{"formula": "InSr2O3Cl", "sg": "No. 129", "xc": "r²SCAN+rVV10", "unit-cell volume (14 atoms) [Å³]": 240.9}
{"formula": "Sc2CuNaTe4", "sg": "No. 123", "xc": "GGA-PBEsol", "unit cell volume (8 atoms) [Å³]": 197.5}